Formula, Theory, Remark, Kubo-Greenwood resistivity at 300 K [μΩ cm]
amorphous Cu0.66Si0.34, r2SCAN, a learned potential made the glass; some cells are partly ordered, 115